compound  space group  theory  result
LaCu2BiO2S2  P4mm, tetragonal  DFT-LDA  unit cell volume (8 atoms) 124.4 Å³; volume per atom 15.56 Å³
C2N4TeS  P21/m  r²SCAN+D4  unit cell volume (16 atoms) 251.7 Å³
La4BiO4I  C2/m, monoclinic  r²SCAN  volume of the conventional unit cell (20 atoms) 463.4 Å³
TiRh  P4/mmm  r²SCANh  cell volume V 29.56 Å³; number of atoms in the cell 2
PdCuAu3  C2/m  r²SCAN  unit cell volume 634.4 Å³; number of formula units Z 8
MgZnO2  R3m, rhombohedral  DFT-LDA  volume of the unit cell (hexagonal axes) 138.7 Å³; number of formula units Z 3
BaCrO4  I41/amd  HSE  volume of the conventional unit cell 425.3 Å³; number of atoms in the cell 24
Ca2PtH4  I4/mmm, tetragonal  PET-OMAD-S (machine-learned potential)  cell volume V 164.8 Å³; number of atoms in the cell 14
Cu3FeSb2  P4mm  GGA-PBE  cell volume (Z = 1) 99.05 Å³; volume per atom 16.51 Å³
MgCo2B2  I4/mmm, tetragonal  GGA-PBEsol  unit cell volume (Z = 2) 95.91 Å³; volume per atom 9.591 Å³
Mg3Pd2Sn  P4/mmm  r²SCAN  unit cell volume 109.6 Å³; number of formula units Z 1
Y2Ni2Ga3  C2/m, monoclinic  GGA-PBEsol  unit-cell volume (14 atoms) 239.5 Å³; volume per atom 17.11 Å³